With r2SCAN+U, we obtain for tetragonal Ge4 Mn2 O12 Zr1 (space group P4/nbm) (at 600 K) a κ_ph of 2.4 W/(m·K), a κ_lat without phonon-isotope scattering of 2.4 W/(m·K), a phonon thermal conductivity for a grain size of 100 nm of 2.0 W/(m·K), a lattice thermal diffusivity α_L of 0.76 mm²/s, a C_V of 3.14 MJ/(m³ K) and an anharmonic phonon linewidth as a percentage of phonon frequency (weighted by heat capacity) of 4.9.
Calculations on Tm2ZnS4 (space group Pnma) (at 600 K) with DFT (r2SCAN) yield an a-axis lattice thermal conductivity of 1.7 W/(m·K), a b-axis lattice thermal conductivity of 2.4 W/(m·K) and a c-axis phonon thermal conductivity k_ph of 2.4 W/(m·K).
With r2SCAN+U, we obtain for rhombohedral ZnMn3O7 (zinc manganese oxide) (space group R-3) (at 600 K) a κ_ph of 12 W/(m·K), a κ_lat without phonon-isotope scattering of 12 W/(m·K), a phonon thermal conductivity for a grain size of 100 nm of 7.0 W/(m·K), a lattice thermal diffusivity α_L of 3.3 mm²/s, a C_V of 3.51 MJ/(m³ K) and an anharmonic phonon linewidth as a percentage of phonon frequency (weighted by heat capacity) of 1.7.
With DFT (r2SCAN), we obtain for BaNd2ZnS5 (space group I4/mcm) (at 300 K) an a-axis lattice thermal conductivity of 1.4 W/(m·K), a b-axis lattice thermal conductivity of 1.4 W/(m·K) and a c-axis phonon thermal conductivity k_ph of 1.4 W/(m·K).